First-principles data

According to HSE06 hybrid DFT, Al incorporated on the Zr sublattice (Al_{Zr}) in tetragonal HfZr3O8 (hafnium zirconium oxide) (I-42m, #121) (Wyckoff 2b, (x, y, z) = (0, 0, 0.5)) (remark: further charges may be stable) has a transition level ε(3+/1+) measured from the VBM of 1.13 eV, a transition level ε(3+/1+) measured down from the CBM of 4.71 eV, a transition level ε(1+/1-) measured from the VBM of 1.52 eV and a transition level ε(1+/1-) measured down from the CBM of 4.32 eV.
At the r2SCAN meta-GGA level, Sc9HfZr2 (P4/mmm) shows an E_f of 0.1 eV/atom.
According to r2SCAN meta-GGA, the 193Ir Mössbauer parameters of tetragonal Co-Ni-Ir compound Co4Ni4Ir (I4/mmm, #139) has an isomer shift (IS) at the Ir site relative to Ir metal of 0.90 mm/s.
According to r2SCAN meta-GGA, Pd6CuSe2 (Fmmm) has a CIELAB lightness L* of 80, an a* value of -2, a b* of 5 and a CIE 1976 a,b chroma of 5.